Simulation summary

Ti3Se4(10-10) (P6_3/m) deposited on ZrGeTe4(010) (Cmc2_1); r2SCAN+rVV10; shortest interatomic distance across the interface 2.60 Å; dipole potential step across the interface -0.919 eV
LaTe(100) (Fm-3m) deposited on Cu3NbS4(110) (P-43m); r2SCAN+rVV10; shortest interatomic distance across the interface 2.53 Å
P43212 SiO2(001) on P63mc GaN(11-20); r2SCAN+rVV10; shortest interatomic distance across the interface 1.74 Å
Pm-3m TmIn3(100) on I41md NbP(001); r2SCAN+rVV10; shortest interatomic distance across the interface 2.89 Å
SiO2(10-10) (P3_221) deposited on Ca3BN3(110) (P4/mmm); r2SCAN+rVV10; shortest interatomic distance across the interface 1.51 Å
Au(100) (Fm-3m) deposited on RbLaS2(10-14) (R-3m), fit 3; r2SCAN+rVV10; shortest interatomic distance across the interface 2.46 Å; dipole potential step across the interface 2.00 eV
V(110) (Im-3m) deposited on Y2O3(110) (Ia-3); r2SCAN+rVV10; shortest interatomic distance across the interface 1.88 Å; dipole potential step across the interface 3.40 eV
Cu(100) (Fm-3m) deposited on SrTiO3(100) (Pm-3m); r2SCAN+rVV10; shortest interatomic distance across the interface 2.05 Å; dipole potential step across the interface 0.599 eV